At the LDA level, Hg4STe3 (Cm) shows a unit cell volume of 510.5 Å³, a number of formula units Z of 2 and a volume per atom of 31.90 Å³.

According to PBE+D3(BJ), Sn2Se3Te (P-3m1) has a cell volume V of 320.3 Å³, a number of atoms in the cell of 12 and a volume per atom of 26.69 Å³.